Q: What does r2SCAN give for La2Rh4Sb3 (No. 64)?
A: The cell volume is 742.7 Å³ and the number of formula units Z is 4.

Q: What does GFN1-xTB (tight binding) give for Al3P2As (P3m1)?
A: The cell volume is 257.6 Å³, the number of formula units Z is 2 and the volume per atom is 21.46 Å³.

Q: What does r2SCAN+rVV10 give for L12 AuNi3?
A: The cell volume is 48.54 Å³, the number of atoms in the cell is 4 and the volume per atom is 12.14 Å³.

Q: What does r2SCAN give for CrZr2VN4 (No. 8)?
A: The cell volume (32 atoms) is 340.5 Å³.

Q: What does PBE give for ilmenite-type NaNbO3 (R-3)?
A: The cell volume (hexagonal axes) is 398.0 Å³ and the number of formula units Z is 6.

Task: estimate the MEAM (force field) result for CoFeNi2 (No. 47) (remark: not the ground state).
Answer: cell volume 45.13 Å³, number of atoms in the cell 4 and volume per atom 11.28 Å³

Task: estimate the PBEsol result for Al2NP (P-4m2).
Answer: cell volume (8 atoms) 117.3 Å³

Q: What does SevenNet-l3i5 (machine-learned potential) give for PtMnSi (F-43m)?
A: The cell volume is 203.8 Å³ and the number of formula units Z is 4.